Computed values

PET-MAD-S 1.6 (machine-learned potential) gives GaIn2N3 (P3m1, no. 156) a conventional cell volume (Z = 2) of 169.9 Å³.
HSE06 gives Al3GaP3Sb (Amm2) a conventional cell volume of 359.4 Å³ and a number of atoms in the cell of 16.
LDA gives MnFe (P4/mmm) (remark: doubtful) a conventional cell volume (Z = 1) of 19.74 Å³.
PBEsol predicts that AlGaN2 (Cm, no. 8) has a conventional cell volume of 261.9 Å³ and a number of formula units Z of 6.
r²SCAN gives CsAgPtTe2 (P2/m) a conventional cell volume of 335.2 Å³, a number of formula units Z of 2 and a volume per atom of 33.52 Å³.
r²SCAN gives SnGa5Mg6 (Immm, no. 71) a conventional cell volume of 462.2 Å³ and a number of formula units Z of 2.
PBE predicts that ZrYF7 (P2_1/m, no. 11) has a conventional cell volume of 288.5 Å³, a number of formula units Z of 2 and a volume per atom of 16.03 Å³.
r²SCAN predicts that Zn2CuY3 (P4/mmm, no. 123) has a conventional cell volume of 132.0 Å³ and a number of formula units Z of 1.
PBE predicts that Ir3Lu (P6_3/mmc, no. 194) has a conventional cell volume (Z = 2) of 131.0 Å³.
r²SCAN predicts that Ni3MnC (Pm-3m, no. 221) has a conventional cell volume (5 atoms) of 53.45 Å³.
r²SCAN predicts that brannerite-type copper metavanadate (C2/m, no. 12) (remark: doubtful: the cells may differ in a second way, such as a distortion that only some of them made, so their differences needn't come from the stated change) has a conventional cell volume of 198.2 Å³ and a number of atoms in the cell of 18.
r²SCAN predicts that CoSbS3 (Pnma, no. 62) has a conventional cell volume (Z = 4) of 377.4 Å³ and a volume per atom of 18.87 Å³.
PET-OMat-S (machine-learned potential) gives AgCuPbGeS3Se (P1, no. 1) a conventional cell volume (8 atoms) of 188.3 Å³.
r²SCAN predicts that Au3Ta (Pmmn, no. 59) has a conventional cell volume of 137.9 Å³ and a number of atoms in the cell of 8.
r2SCAN+rVV10 predicts that GdSiBr (P-3m1, no. 164) has a conventional cell volume (Z = 2) of 149.4 Å³.
r²SCAN gives Zn5CuPd6 (Cmmm, no. 65) a conventional cell volume (24 atoms) of 331.0 Å³.